| compound | symmetry | case | functional | remark | result |
|---|---|---|---|---|---|
| ZnBeO2 | I-42d | temperature: 300, mass of: Be, mass: 65.4 | Boltzmann equation in r2SCAN, with Be's mass set to 65.4 | - | mean lattice thermal conductivity at 300 K by the Boltzmann equation in r2SCAN, with one element's mass changed 29.79 W/(m K); lattice thermal conductivity in its best direction at 300 K by the Boltzmann equation in r2SCAN, with one element's mass changed 31.70 W/(m K); lattice thermal conductivity in its worst direction at 300 K by the Boltzmann equation in r2SCAN, with one element's mass changed 25.98 W/(m K); ratio of the best direction's lattice thermal conductivity to the worst's at 300 K by the Boltzmann equation in r2SCAN, with one element's mass changed 1.22; mean lattice thermal conductivity with one isotope of each element at 300 K by the Boltzmann equation in r2SCAN, with one element's mass changed 31.08 W/(m K); mean width of the phonons, as a share of their frequency, at 300 K by the Boltzmann equation in r2SCAN, with one element's mass changed 1.21 % |
| O4SiTh | P21/c | temperature: 300, mass of: Th, mass: 88.9 | Boltzmann equation in r2SCAN, with Th's mass set to 88.9 | - | mean lattice thermal conductivity at 300 K by the Boltzmann equation in r2SCAN, with one element's mass changed 4.53 W/(m K); lattice thermal conductivity in its best direction at 300 K by the Boltzmann equation in r2SCAN, with one element's mass changed 5.18 W/(m K); lattice thermal conductivity in its worst direction at 300 K by the Boltzmann equation in r2SCAN, with one element's mass changed 4.18 W/(m K); ratio of the best direction's lattice thermal conductivity to the worst's at 300 K by the Boltzmann equation in r2SCAN, with one element's mass changed 1.24; mean lattice thermal conductivity with one isotope of each element at 300 K by the Boltzmann equation in r2SCAN, with one element's mass changed 4.55 W/(m K); mean width of the phonons, as a share of their frequency, at 300 K by the Boltzmann equation in r2SCAN, with one element's mass changed 1.70 % |
| B4ErW | Pbam | temperature: 300, mass of: B, mass: 30.0 | Boltzmann equation in r2SCAN, with B's mass set to 30 | - | mean lattice thermal conductivity at 300 K by the Boltzmann equation in r2SCAN, with one element's mass changed 22.28 W/(m K); lattice thermal conductivity in its best direction at 300 K by the Boltzmann equation in r2SCAN, with one element's mass changed 24.68 W/(m K); lattice thermal conductivity in its worst direction at 300 K by the Boltzmann equation in r2SCAN, with one element's mass changed 19.54 W/(m K); ratio of the best direction's lattice thermal conductivity to the worst's at 300 K by the Boltzmann equation in r2SCAN, with one element's mass changed 1.26; mean lattice thermal conductivity with one isotope of each element at 300 K by the Boltzmann equation in r2SCAN, with one element's mass changed 23.59 W/(m K); mean width of the phonons, as a share of their frequency, at 300 K by the Boltzmann equation in r2SCAN, with one element's mass changed 0.38 % |
| MgMnTe2 | P-4m2 | temperature: 300, mass of: Mg, mass: 65.4 | Boltzmann equation in r2SCAN+rVV10, with Mg's mass set to 65.4 | without scattering by spins | mean lattice thermal conductivity at 300 K by the Boltzmann equation in r2SCAN, with one element's mass changed 8.96 W/(m K); lattice thermal conductivity in its best direction at 300 K by the Boltzmann equation in r2SCAN, with one element's mass changed 9.23 W/(m K); lattice thermal conductivity in its worst direction at 300 K by the Boltzmann equation in r2SCAN, with one element's mass changed 8.83 W/(m K); ratio of the best direction's lattice thermal conductivity to the worst's at 300 K by the Boltzmann equation in r2SCAN, with one element's mass changed 1.05; mean lattice thermal conductivity with one isotope of each element at 300 K by the Boltzmann equation in r2SCAN, with one element's mass changed 9.20 W/(m K); lattice thermal conductivity along a at 300 K by the Boltzmann equation in r2SCAN, with one element's mass changed 8.83 W/(m K) |
| HgMgSe4Zn2 | I-42m | temperature: 300, mass of: Hg, mass: 112.4 | Boltzmann equation in r2SCAN+rVV10, with Hg's mass set to 112.4 | - | mean lattice thermal conductivity at 300 K by the Boltzmann equation in r2SCAN, with one element's mass changed 2.90 W/(m K); lattice thermal conductivity in its best direction at 300 K by the Boltzmann equation in r2SCAN, with one element's mass changed 3.13 W/(m K); lattice thermal conductivity in its worst direction at 300 K by the Boltzmann equation in r2SCAN, with one element's mass changed 2.43 W/(m K); ratio of the best direction's lattice thermal conductivity to the worst's at 300 K by the Boltzmann equation in r2SCAN, with one element's mass changed 1.29; mean lattice thermal conductivity with one isotope of each element at 300 K by the Boltzmann equation in r2SCAN, with one element's mass changed 2.95 W/(m K); mean width of the phonons, as a share of their frequency, at 300 K by the Boltzmann equation in r2SCAN, with one element's mass changed 2.04 % |
| AcN | P63mc | temperature: 300, mass of: N, mass: 227.0 | Boltzmann equation in r2SCAN+rVV10, with N's mass set to 227 | - | mean lattice thermal conductivity at 300 K by the Boltzmann equation in r2SCAN, with one element's mass changed 6.86 W/(m K); lattice thermal conductivity in its best direction at 300 K by the Boltzmann equation in r2SCAN, with one element's mass changed 7.98 W/(m K); lattice thermal conductivity in its worst direction at 300 K by the Boltzmann equation in r2SCAN, with one element's mass changed 6.31 W/(m K); ratio of the best direction's lattice thermal conductivity to the worst's at 300 K by the Boltzmann equation in r2SCAN, with one element's mass changed 1.26; mean lattice thermal conductivity with one isotope of each element at 300 K by the Boltzmann equation in r2SCAN, with one element's mass changed 6.87 W/(m K); mean width of the phonons, as a share of their frequency, at 300 K by the Boltzmann equation in r2SCAN, with one element's mass changed 1.31 % |
| scheelite-type AsO4Y | - | temperature: 300, grain: 20, mass of: Y, mass: 175.0 | Boltzmann equation in r2SCAN, with Y's mass set to 175 | - | mean lattice thermal conductivity at 300 K by the Boltzmann equation in r2SCAN, with one element's mass changed 8.86 W/(m K); lattice thermal conductivity in its best direction at 300 K by the Boltzmann equation in r2SCAN, with one element's mass changed 9.87 W/(m K); lattice thermal conductivity in its worst direction at 300 K by the Boltzmann equation in r2SCAN, with one element's mass changed 6.84 W/(m K); ratio of the best direction's lattice thermal conductivity to the worst's at 300 K by the Boltzmann equation in r2SCAN, with one element's mass changed 1.44; mean lattice thermal conductivity with one isotope of each element at 300 K by the Boltzmann equation in r2SCAN, with one element's mass changed 8.87 W/(m K); mean width of the phonons, as a share of their frequency, at 300 K by the Boltzmann equation in r2SCAN, with one element's mass changed 1.08 % |